Compound; Space group; Theory; Result
Fe4Ga3Si; Im-3m; GGA-PBEsol; unit cell volume (16 atoms) 179.9 Å³
LuIrFeB2; I-4m2; HSE; unit cell volume (10 atoms) 129.0 Å³
Rb4BeP2; R-3m; GGA-PBEsol; "volume of the conventional unit cell (hexagonal axes, 21 atoms) 733.0 Å³; volume per atom 34.90 Å³"
PdO2; R-3m; rVV10; "cell volume V (hexagonal axes) 107.7 Å³; number of atoms in the cell 9"
W4GaB4; Immm; GGA-PBEsol; "unit cell volume 192.4 Å³; number of formula units Z 2"
chalcopyrite CuAlS2; -; GGA-PBEsol; "volume of the unit cell 288.4 Å³; number of atoms in the cell 16; volume per atom 18.02 Å³"
BaAuIn3; I4mm; r²SCAN; cell volume V (Z = 2) 278.5 Å³
CoNiSi2; P21; LDA; "unit cell volume 84.49 Å³; number of formula units Z 2"
Cu2P; Fm-3m; GGA-PBEsol; "unit-cell volume 158.3 Å³; number of atoms in the cell 12; volume per atom 13.19 Å³"
Ga3As2Sb; Cm; GGA-PBE; "unit cell volume 622.9 Å³; number of atoms in the cell 24"
HfTi3O8; P-4m2; r2SCAN+U; "cell volume V 145.2 Å³; number of atoms in the cell 12"
LaTiNbO6; C2; r²SCAN; "unit-cell volume 473.4 Å³; number of formula units Z 4"